r²SCAN gives Li2FeN2 (Ibam) a conventional cell volume (Z = 4) of 202.2 Å³.
SevenNet-0 (machine-learned potential) gives Zn2Al3InO8 (R-3m, #166) a unit cell volume (hexagonal axes) of 446.4 Å³, a number of atoms in the cell of 42 and a volume per atom of 10.63 Å³.